CuF3 (P6322), at 600 K
functional: DFT-r2SCAN
κL,a: 5.8 W/m·K
κph ∥ b: 5.8 W/m·K
κph ∥ c: 9.6 W/m·K

Ti2RhAl (F-43m)
functional: DFT-r2SCAN
atomic volume: 15.2 A^3/atom

InP4N7 (Pmn21)
functional: DFT-r2SCAN
per-atom electron population of the occupied In(5s) states: 1.9
centroid of the occupied In 5s PDOS (E_VBM = 0): -1.72 eV
per-atom electron population of the occupied In(5p) states: 0.6
centroid of the occupied In 5p PDOS (E_VBM = 0): -3.81 eV
per-atom electron population of the occupied P(3p) states: 1.4
centroid of the occupied P 3p PDOS (E_VBM = 0): -8.13 eV

Li6CoBr6Cl2 (R-3m)
functional: r2SCAN+U
Br NQCC (absolute value): 51.0 MHz
max. NQR freq. (Br): 25.6 MHz
electric field gradient Vzz at Cl: -0.038 ×10²¹ V/m²
quadrupole asymmetry parameter for chlorine: 0.03
Cl NQCC (absolute value): 0.075 MHz
max. NQR freq. (Cl): 0.038 MHz